Computed values

β-Si$_3$N$_4$, initialized in the P63 phase / PBEsol / energy relative to the P63/m structure -0.02 meV/atom